* CH6F6N3P (R-3m): DFT-HSE06 theoretical electronic band gap 7.09 eV
* C15H14BrNO (P-1): DFT-HSE06 theoretical electronic band gap 4.47 eV
* CaV0.25Ti0.75O3 (Pnma), random solid solution: DFT-HSE06 theoretical electronic band gap 2.40 eV
* 3R-cuprous chromite: r2SCAN+U theoretical electronic band gap 2.38 eV [lab value: band gap = 3.2 eV]
* Na2GeTeO6 (R-3), fixed Na2TiTeO6 cell: TASK theoretical electronic band gap 1.53 eV
* CrMo2Si2C5 (P3m1): DFT (LDA) theoretical electronic band gap 0.00 eV
* Sc3AlN2 (P63/mmc): DFT-HSE06 theoretical electronic band gap 0.00 eV
* AlSeCl (Pmmn), at 2 GPa: DFT (LDA) theoretical electronic band gap 1.02 eV
* CaAl2Si2-type BaMg2As2: DD-r2SCANH with spin-orbit coupling theoretical electronic band gap 1.90 eV
* Ni2AgAl3 (P4/mmm): vdW-DF2 theoretical electronic band gap 0.00 eV
* SrZrAu2 (P4/mmm): DFT-HSE06 theoretical electronic band gap 0.00 eV
* ordered Na0.5Li1.5O (Pn-3m): HSE06@PBE theoretical electronic band gap 5.48 eV